Calculated properties

At the LDA level, triclinic Cu₂GaAlOSe₃ (P1) shows a volume of the unit cell of 142.9 Å³ and a number of formula units Z of 1.
At the PET-OMat-S (machine-learned potential) level, Pb3GeSe4 (P4/mmm) shows a volume of the conventional unit cell of 227.6 Å³, a number of formula units Z of 1 and a volume per atom of 28.44 Å³.
At the PBEsol level, orthorhombic VFe₂B₄ (Immm) shows a cell volume V (14 atoms) of 107.8 Å³.
At the r2SCAN level, hexagonal Hf₅ZrAl₃ (P6₃/mcm) shows a conventional cell volume of 357.5 Å³ and a number of atoms in the cell of 18.
According to EAM (force field), hexagonal Co₂CuAl (P6̄m2) has a volume of the conventional unit cell (4 atoms) of 49.68 Å³.
At the r2SCAN level, YMgS2F (P4/nmm) shows a cell volume V (Z = 2) of 169.9 Å³.
According to r2SCAN, Zr3NbC2N2 (R-3m) has a conventional cell volume (hexagonal axes, Z = 3) of 290.4 Å³.
At the PBEsol level, C40 WAl₂ shows a cell volume of 136.1 Å³, a number of formula units Z of 3 and a volume per atom of 15.12 Å³.
According to r2SCAN, CuAl2-type iron distannide has a cell volume of 230.6 Å³ and a number of formula units Z of 4.
At the SG4 level, tetragonal HfGaAl₂ (P4/mmm) shows a cell volume of 66.21 Å³, a number of atoms in the cell of 4 and a volume per atom of 16.55 Å³.
According to r2SCAN, hexagonal CaAl₂Ge₂ (P6₃/mmc) has a cell volume V of 216.8 Å³ and a number of formula units Z of 2.
At the r2SCAN level, Y6Ge3Se2S (C2/m) shows a unit cell volume of 590.9 Å³, a number of formula units Z of 2 and a volume per atom of 24.62 Å³.